DFT results

[DFT-HSE06] hexagonal AuRbPo (P6_3/mmc, No. 194): calculated Eg = 0.00 eV